monoclinic AgPb$_{3}$Br$_{6}$Cl$_{2}$ (space group C2/m, #12) was studied in HSE06, where its computed spin-resolved band gap (one channel) equals 3.64 eV.
amorphous La$_{2}$O$_{3}$-Ta$_{2}$O$_{5}$ (49 mol% Ta$_{2}$O$_{5}$, balance La$_{2}$O$_{3}$) was studied in r2SCAN+rVV10 (remark: a learned potential made the glass; this method failed its lab check; its conductivities tend to be low), where its harmonic (Allen-Feldman) thermal conductivity at 100 K equals 0.379 W m-1 K-1, its harmonic (Allen-Feldman) thermal conductivity at 150 K equals 0.495 W m-1 K-1, its harmonic (Allen-Feldman) thermal conductivity at 200 K equals 0.577 W m-1 K-1, its harmonic (Allen-Feldman) thermal conductivity at 250 K equals 0.636 W m-1 K-1, its harmonic (Allen-Feldman) thermal conductivity at 400 K equals 0.731 W m-1 K-1 and its harmonic (Allen-Feldman) thermal conductivity at 500 K equals 0.760 W m-1 K-1.